Within PET-OMat-S (machine-learned potential), LiCs2SbI5Br in #6 is found to have a cell volume V (Z = 1) of 460.1 Å³ and a volume per atom of 46.01 Å³.
Within DFT-PBE, CaSrF4 in #123 is found to have a cell volume V of 91.97 Å³, a number of formula units Z of 1 and a volume per atom of 15.33 Å³.